First-principles data

compound	space group	theory	result
CaPdPtSi2	I-4m2	r²SCAN	interband ε2 (0.5 eV) 56; interband ε2 (0.75 eV) 49; interband ε2 (1 eV) 38; interband ε2 (1.25 eV) 22; interband ε2 (1.5 eV) 16; interband ε2 (2 eV) 11
ScZrS2 (scandium zirconium sulfide)	R3m, no. 160	r²SCAN	interband ε2 (0.5 eV) 24; interband ε2 (0.75 eV) 39; interband ε2 (1 eV) 31; interband ε2 (1.25 eV) 26; interband ε2 (1.5 eV) 24; interband ε2 (2 eV) 13
NaAg2F4	I41/amd	r²SCAN	interband ε2 (3 eV) 1.4; interband ε2 (5 eV) 0.48
Ba3Si5 (barium silicide)	Cmcm, no. 63	r²SCAN	interband ε2 (0.5 eV) 15; interband ε2 (0.75 eV) 18; interband ε2 (1 eV) 13; interband ε2 (1.25 eV) 12; interband ε2 (1.5 eV) 11; interband ε2 (2 eV) 8.3
intermetallic HfRhPdCu	Pmmm, no. 47	r²SCAN	interband ε2 (0.5 eV) 5.1; interband ε2 (0.75 eV) 7.5; interband ε2 (1 eV) 12; interband ε2 (1.25 eV) 16; interband ε2 (1.5 eV) 20; interband ε2 (2 eV) 34
Ca3Pd2P3	Cmcm	r²SCAN	interband ε2 (3 eV) 12; interband ε2 (5 eV) 6.6
intermetallic Mg3PtAu2Ga3	P-62m, no. 189	r²SCAN	interband ε2 (0.5 eV) 79; interband ε2 (0.75 eV) 77; interband ε2 (1 eV) 48; interband ε2 (1.25 eV) 39; interband ε2 (1.5 eV) 33; interband ε2 (2 eV) 16
intermetallic Sc2AgAu	Fm-3m, no. 225	r²SCAN	interband ε2 (3 eV) 8.1; interband ε2 (5 eV) 6.4
intermetallic Sr3Pt3Zn	Cmcm, no. 63	r²SCAN	interband ε2 (3 eV) 8.1; interband ε2 (5 eV) 5.5
intermetallic Cr5Ir	Cmmm, no. 65	r²SCAN	interband ε2 (3 eV) 20; interband ε2 (5 eV) 13
Ca3Ga2Si4	C2/m	r²SCAN	interband ε2 (3 eV) 14; interband ε2 (5 eV) 7.9
intermetallic Zn2Ga3Al7	P2/m, no. 10	r²SCAN	interband ε2 (0.5 eV) 267; interband ε2 (0.75 eV) 171; interband ε2 (1 eV) 120; interband ε2 (1.25 eV) 71; interband ε2 (1.5 eV) 51; interband ε2 (2 eV) 25
intermetallic HfTiMnRh	F-43m, no. 216	r²SCAN	interband ε2 (0.5 eV) 62; interband ε2 (0.75 eV) 40; interband ε2 (1 eV) 31; interband ε2 (1.25 eV) 32; interband ε2 (1.5 eV) 35; interband ε2 (2 eV) 32
BaCuP2 (barium copper phosphide)	P2/m, no. 10	r²SCAN	interband ε2 (3 eV) 6.6; interband ε2 (5 eV) 7.2
Y2IrPtC (yttrium iridium platinum carbide)	P4/mmm, no. 123	r²SCAN	interband ε2 (3 eV) 10; interband ε2 (5 eV) 6.8
Ca3AgGe3 (calcium silver germanide)	Cmcm, no. 63	r²SCAN	interband ε2 (0.5 eV) 9.1; interband ε2 (0.75 eV) 12; interband ε2 (1 eV) 17; interband ε2 (1.25 eV) 17; interband ε2 (1.5 eV) 18; interband ε2 (2 eV) 17